- AgSnGeS4 in Imma: r²SCAN absolute value of the nuclear quadrupole coupling constant of germanium 7.90 MHz, Ge NQR frequency ν_NQR (highest line) 1.26 MHz
- monoclinic LiC2O2 in C2/m: r²SCAN bulk-to-shear modulus ratio 2.74, longitudinal wave velocity 5.89 km/s, transverse speed of sound 2.92 km/s, Debye velocity 3.28 km/s, ΘD 439 K, minimum lattice thermal conductivity 1.3 W/m-K
- monoclinic Cu2PtPd2Mn2 in C2/m: r²SCAN plasma frequency 3.91 eV, root mean square (RMS) electron velocity on the Fermi surface 4.39 ×10⁵ m/s, ρλ 15.6 ×10⁻¹⁶ Ω m², ħω_p,min 2.90 eV, largest intraband plasma frequency 4.93 eV, ρλ along the most favorable axis 10.6 ×10⁻¹⁶ Ω m²
- monoclinic InAuS2 in P2/c: r²SCAN electron effective mass m* 0.27 mₑ